Computed values

Ga4Sb3P [P-43m] was studied in MS-PBEl, where its energy of mixing from GaP and GaSb in the F-43m structure equals 47.18 meV/atom.